BaPt<sub>2</sub>SbAs (P2<sub>1</sub>/m, #11) was studied in DFT-r2SCAN, where its energy above hull equals 0.0 meV/atom, its cohesive energy equals 4.67 eV/atom, its states at Fermi level equals 0.49 per eV per atom, its unenhanced Sommerfeld coefficient equals 5.75 mJ/(mol K²), its density equals 10.57 g/cm³ and its formation energy with spin-orbit coupling equals -0.881 eV/atom.
Within DFT-r2SCAN, La2AgAl5 (Cmcm) is found to have an energy above hull of 80 meV/atom, a cohesive energy of 4.00 eV/atom, a states at Fermi level of 0.55 per eV per atom, an unenhanced Sommerfeld coefficient of 10.32 mJ/(mol K²) and a density of 4.83 g/cm³.
Within DFT-r2SCAN, the Zr-V-Ga compound Zr<sub>3</sub>V<sub>2</sub>Ga<sub>4</sub> (Pnma, #62) is found to have an energy above hull of 20 meV/atom, a cohesive energy of 4.76 eV/atom, a states at Fermi level of 0.52 per eV per atom, an unenhanced Sommerfeld coefficient of 11.07 mJ/(mol K²) and a density of 6.91 g/cm³.
the Sr-Ag-Sn compound Sr<sub>3</sub>Ag<sub>4</sub>Sn<sub>4</sub> (Immm, #71) was studied in DFT-r2SCAN, where its energy above hull equals 30 meV/atom, its cohesive energy equals 3.18 eV/atom, its states at Fermi level equals 0.40 per eV per atom, its unenhanced Sommerfeld coefficient equals 10.4 mJ/(mol K²), its density equals 6.36 g/cm³ and its formation energy with spin-orbit coupling equals -0.460 eV/atom.
the Hf-Mn-Ru compound Hf<sub>3</sub>Mn<sub>2</sub>Ru (Cmmm, #65) was studied in DFT-r2SCAN, where its energy above hull equals 88 meV/atom, its cohesive energy equals 5.60 eV/atom, its states at Fermi level equals 0.52 per eV per atom, its unenhanced Sommerfeld coefficient equals 7.32 mJ/(mol K²), its density equals 12.48 g/cm³ and its formation energy with spin-orbit coupling equals -0.307 eV/atom.
La4RuSi (C2/c) was studied in DFT-r2SCAN, where its energy above hull equals 61 meV/atom, its cohesive energy equals 4.88 eV/atom, its states at Fermi level equals 0.70 per eV per atom, its unenhanced Sommerfeld coefficient equals 9.84 mJ/(mol K²) and its density equals 6.45 g/cm³.
Nb<sub>4</sub>Zn<sub>2</sub>C (niobium zinc carbide) (Fd-3m, #227) was studied in DFT-r2SCAN, where its energy above hull equals 74 meV/atom, its cohesive energy equals 5.47 eV/atom, its states at Fermi level equals 0.55 per eV per atom, its unenhanced Sommerfeld coefficient equals 9.03 mJ/(mol K²) and its density equals 8.17 g/cm³.
Within DFT-r2SCAN, the Sc-Zr-Pt-Zn compound ScZrPt<sub>2</sub>Zn<sub>2</sub> (P-3m1, #164) is found to have an energy above hull of 91 meV/atom, a cohesive energy of 4.88 eV/atom, a states at Fermi level of 0.51 per eV per atom, an unenhanced Sommerfeld coefficient of 7.26 mJ/(mol K²), a density of 10.75 g/cm³ and a formation energy with spin-orbit coupling of -0.867 eV/atom.
Within DFT-r2SCAN, Mg16Al12F (Cm) is found to have an energy above hull of 86 meV/atom, a cohesive energy of 2.59 eV/atom, a states at Fermi level of 0.31 per eV per atom, an unenhanced Sommerfeld coefficient of 21.2 mJ/(mol K²) and a density of 2.12 g/cm³.
Within DFT-r2SCAN, the Y-Ir-Sn compound Y<sub>2</sub>IrSn<sub>4</sub> (Amm2, #38) is found to have an energy above hull of 103 meV/atom, a cohesive energy of 4.64 eV/atom, a states at Fermi level of 0.45 per eV per atom, an unenhanced Sommerfeld coefficient of 7.49 mJ/(mol K²), a density of 8.06 g/cm³ and a formation energy with spin-orbit coupling of -0.580 eV/atom.
Within DFT-r2SCAN, the Zr-Ru-Zn compound ZrRuZn<sub>2</sub> (Pmmn, #59) is found to have an energy above hull of 121 meV/atom, a cohesive energy of 4.09 eV/atom, a states at Fermi level of 0.54 per eV per atom, an unenhanced Sommerfeld coefficient of 5.08 mJ/(mol K²) and a density of 8.62 g/cm³.
Pb<sub>3</sub>SnSe<sub>4</sub> (lead tin selenide) (P4/mmm, #123) was studied in r²SCAN+rVV10, where its energy above hull equals 15 meV/atom, its cohesive energy equals 3.55 eV/atom, its states at Fermi level equals 0.004 per eV per atom, its unenhanced Sommerfeld coefficient equals 0.064 mJ/(mol K²), its density equals 7.71 g/cm³ and its formation energy with spin-orbit coupling equals -0.528 eV/atom.
Within DFT-r2SCAN, Ca2Ni3PtGe4 (P-4m2) is found to have an energy above hull of 18 meV/atom, a cohesive energy of 4.54 eV/atom, a states at Fermi level of 0.43 per eV per atom, an unenhanced Sommerfeld coefficient of 10.1 mJ/(mol K²) and a density of 7.41 g/cm³.
Within DFT-r2SCAN, Pd<sub>3</sub>PtAs<sub>2</sub> (palladium platinum arsenide) (Cmc2<sub>1</sub>, #36) is found to have an energy above hull of 37 meV/atom, a cohesive energy of 4.31 eV/atom, a states at Fermi level of 0.31 per eV per atom, an unenhanced Sommerfeld coefficient of 4.44 mJ/(mol K²), a density of 11.54 g/cm³ and a formation energy with spin-orbit coupling of -0.347 eV/atom.
Ag<sub>2</sub>MnSb<sub>2</sub>S<sub>6</sub> (C2/m, #12) was studied in DFT-r2SCAN, where its energy above hull equals 56 meV/atom, its cohesive energy equals 3.24 eV/atom, its states at Fermi level equals 0.34 per eV per atom, its unenhanced Sommerfeld coefficient equals 8.8 mJ/(mol K²), its density equals 5.06 g/cm³ and its formation energy with spin-orbit coupling equals -0.343 eV/atom.
the Pt-Au-Zn compound Pt<sub>2</sub>AuZn<sub>6</sub> (Immm, #71) was studied in DFT-r2SCAN, where its energy above hull equals 90 meV/atom, its cohesive energy equals 2.95 eV/atom, its states at Fermi level equals 0.28 per eV per atom, its unenhanced Sommerfeld coefficient equals 6.03 mJ/(mol K²), its density equals 10.5 g/cm³ and its formation energy with spin-orbit coupling equals -0.313 eV/atom.
Within DFT-r2SCAN, the Zr-Co-Sn compound Zr<sub>6</sub>Co<sub>2</sub>Sn (Immm, #71) is found to have an energy above hull of 116 meV/atom, a cohesive energy of 5.42 eV/atom, a states at Fermi level of 0.99 per eV per atom, an unenhanced Sommerfeld coefficient of 21.06 mJ/(mol K²), a density of 7.08 g/cm³ and a formation energy with spin-orbit coupling of -0.215 eV/atom.
Within DFT-r2SCAN, Y<sub>2</sub>TiRh<sub>4</sub>P<sub>3</sub> (yttrium titanium rhodium phosphide) (P-4m2, #115) is found to have an energy above hull of 59 meV/atom, a cohesive energy of 5.69 eV/atom, a states at Fermi level of 0.51 per eV per atom, an unenhanced Sommerfeld coefficient of 12.0 mJ/(mol K²) and a density of 7.46 g/cm³.
Within DFT-r2SCAN, BaSnGe (barium tin germanide) (P6<sub>3</sub>/mmc, #194) is found to have an energy above hull of 33 meV/atom, a cohesive energy of 3.69 eV/atom, a states at Fermi level of 0.10 per eV per atom, an unenhanced Sommerfeld coefficient of 0.69 mJ/(mol K²), a density of 5.71 g/cm³ and a formation energy with spin-orbit coupling of -0.630 eV/atom.
Within DFT-r2SCAN, La3CuZn2 (P4/mmm) is found to have an energy above hull of 21 meV/atom, a cohesive energy of 3.36 eV/atom, a states at Fermi level of 0.96 per eV per atom, an unenhanced Sommerfeld coefficient of 13.56 mJ/(mol K²) and a density of 6.57 g/cm³.
Ag6InSn (P-6m2) was studied in DFT-r2SCAN, where its energy above hull equals 18 meV/atom, its cohesive energy equals 2.87 eV/atom, its states at Fermi level equals 0.28 per eV per atom, its unenhanced Sommerfeld coefficient equals 5.28 mJ/(mol K²), its density equals 9.83 g/cm³ and its formation energy with spin-orbit coupling equals -0.012 eV/atom.
Within DFT-r2SCAN, Sr4PdTl3 (P4/mmm) is found to have an energy above hull of 38 meV/atom, a cohesive energy of 2.69 eV/atom, a states at Fermi level of 0.21 per eV per atom, an unenhanced Sommerfeld coefficient of 3.92 mJ/(mol K²), a density of 7.04 g/cm³ and a formation energy with spin-orbit coupling of -0.542 eV/atom.
KCu4F8 (C2/m) was studied in DFT-r2SCAN, where its energy above hull equals 92 meV/atom, its cohesive energy equals 3.69 eV/atom, its states at Fermi level equals 0.97 per eV per atom, its unenhanced Sommerfeld coefficient equals 29.8 mJ/(mol K²) and its density equals 3.43 g/cm³.
EuBiSb (Cmcm) was studied in r²SCAN+rVV10, where its energy above hull equals 0.0 meV/atom, its cohesive energy equals 3.40 eV/atom, its states at Fermi level equals 0.43 per eV per atom, its unenhanced Sommerfeld coefficient equals 3.03 mJ/(mol K²), its density equals 8.93 g/cm³ and its formation energy with spin-orbit coupling equals -0.829 eV/atom.
the Zr-In-Bi compound Zr<sub>5</sub>InBi<sub>3</sub> (P6<sub>3</sub>/mcm, #193) was studied in DFT-r2SCAN, where its energy above hull equals 0.0 meV/atom, its cohesive energy equals 4.67 eV/atom, its states at Fermi level equals 0.41 per eV per atom, its unenhanced Sommerfeld coefficient equals 8.73 mJ/(mol K²), its density equals 9.56 g/cm³ and its formation energy with spin-orbit coupling equals -0.446 eV/atom.
Within DFT-r2SCAN, the Sc-Co-Ga compound Sc<sub>3</sub>Co<sub>3</sub>Ga<sub>8</sub> (Immm, #71) is found to have an energy above hull of 42 meV/atom, a cohesive energy of 3.96 eV/atom, a states at Fermi level of 0.32 per eV per atom, an unenhanced Sommerfeld coefficient of 10.6 mJ/(mol K²) and a density of 6.59 g/cm³.
Zr5GaSb3 (P63/mcm) was studied in DFT-r2SCAN, where its energy above hull equals 0.0 meV/atom, its cohesive energy equals 5.20 eV/atom, its states at Fermi level equals 0.38 per eV per atom, its unenhanced Sommerfeld coefficient equals 8.10 mJ/(mol K²), its density equals 7.78 g/cm³ and its formation energy with spin-orbit coupling equals -0.873 eV/atom.
the Sc-Hf-Zn compound ScHf<sub>2</sub>Zn<sub>6</sub> (P6/mmm, #191) was studied in DFT-r2SCAN, where its energy above hull equals 7 meV/atom, its cohesive energy equals 3.16 eV/atom, its states at Fermi level equals 0.51 per eV per atom, its unenhanced Sommerfeld coefficient equals 10.80 mJ/(mol K²), its density equals 8.80 g/cm³ and its formation energy with spin-orbit coupling equals -0.320 eV/atom.
Within DFT-r2SCAN, GdOs<sub>2</sub>Al<sub>2</sub>B (gadolinium osmium aluminum boride) (P4/mmm, #123) is found to have an energy above hull of 15 meV/atom, a cohesive energy of 6.17 eV/atom, a states at Fermi level of 0.35 per eV per atom, an unenhanced Sommerfeld coefficient of 4.98 mJ/(mol K²), a density of 10.36 g/cm³ and a formation energy with spin-orbit coupling of -0.549 eV/atom.
the Co-Pd-Pt compound Co<sub>4</sub>PdPt<sub>3</sub> (C2/m, #12) was studied in DFT-r2SCAN, where its energy above hull equals 69 meV/atom, its cohesive energy equals 5.06 eV/atom, its states at Fermi level equals 0.72 per eV per atom, its unenhanced Sommerfeld coefficient equals 13.60 mJ/(mol K²), its density equals 14.46 g/cm³ and its formation energy with spin-orbit coupling equals -0.049 eV/atom.
Within DFT-r2SCAN, CuAu3Ge (P21/m) is found to have an energy above hull of 102 meV/atom, a cohesive energy of 3.53 eV/atom, a states at Fermi level of 0.26 per eV per atom, an unenhanced Sommerfeld coefficient of 3.05 mJ/(mol K²), a density of 14.61 g/cm³ and a formation energy with spin-orbit coupling of 0.070 eV/atom.
Within DFT-r2SCAN, Ca<sub>4</sub>SnSb (calcium tin antimonide) (P4/mmm, #123) is found to have an energy above hull of 43 meV/atom, a cohesive energy of 3.23 eV/atom, a states at Fermi level of 0.50 per eV per atom, an unenhanced Sommerfeld coefficient of 7.08 mJ/(mol K²), a density of 3.21 g/cm³ and a formation energy with spin-orbit coupling of -0.873 eV/atom.